[r²SCAN+rVV10] RuAl (110) on top of Li2O (111) (remark: this method failed a lab check: a work of adhesion's change between two substrates): W_sep = 0.78 J m⁻², work of adhesion (lesser of the work of separation and twice the metal surface energy) = 0.78 J m⁻², equilibrium contact angle = 135 °
[r²SCAN+rVV10] P63/mmc Cr2AlC (0001)/R3m GeTe (11-20) interface (remark: this method failed a lab check: work of separation): W_sep = 2.90 J m⁻²
[r²SCAN+rVV10] Fd-3m ZrW2(111) on P6/mmm NbAu2(10-10): W_sep = 5.75 J m⁻², shortest interfacial contact distance = 2.37 Å, junction contact potential = 0.924 eV
[r²SCAN+rVV10] Cu (111) on top of HfSiO4 (101) (remark: this method failed a lab check: a work of adhesion's change between two substrates): W_sep = 1.11 J m⁻², work of adhesion (lesser of the work of separation and twice the metal surface energy) = 1.11 J m⁻², equilibrium contact angle = 114 °